Computed values

Calculations on NaLi$_{5}$MgTe$_{4}$ (R3m) with r2SCAN yield an electron density-of-states effective mass of 0.95 mₑ, a hole density-of-states effective mass of 2.78 mₑ, an average hole effective mass (r2SCAN) of 1.28 mₑ, a smallest splitting between the lowest and next conduction bands near the conduction band minimum of 0.44 eV, an electron effective mass in the lightest direction of 0.32 mₑ and a largest principal value of the conduction-band effective mass tensor of 1.54 mₑ.
With r2SCAN, we obtain for CaSn$_{4}$Te$_{5}$ (R$\bar{3}$m) an electron density-of-states effective mass of 0.35 mₑ, a hole density-of-states effective mass of 0.09 mₑ, an average hole effective mass (r2SCAN) of 0.08 mₑ, a smallest splitting between the lowest and next conduction bands near the conduction band minimum of 0.09 eV, an electron effective mass in the lightest direction of 0.27 mₑ and a largest principal value of the conduction-band effective mass tensor of 0.85 mₑ.
With a calculation of effective masses (r2SCAN on HSE06's structure, without spin-orbit coupling), we obtain for Y$_{2}$CdS$_{4}$ thiospinel an electron density-of-states effective mass of 0.27 mₑ, a hole density-of-states effective mass of 2.80 mₑ, an average hole effective mass of 1.10 mₑ, a smallest splitting between the lowest and next conduction bands near the conduction band minimum of 1.11 eV, an electron effective mass in the lightest direction of 0.28 mₑ and a largest principal value of the conduction-band effective mass tensor of 0.28 mₑ.
With r2SCAN, we obtain for thortveitite-type indium germanate (C2/m) an electron density-of-states effective mass of 0.27 mₑ, a hole density-of-states effective mass of 5.13 mₑ, a smallest splitting between the lowest and next conduction bands near the conduction band minimum of 4.44 eV, an electron effective mass in the lightest direction of 0.26 mₑ, a largest principal value of the conduction-band effective mass tensor of 0.29 mₑ and an abs(E$_{c}$↑ − E$_{c}$↓) of 0.00 eV.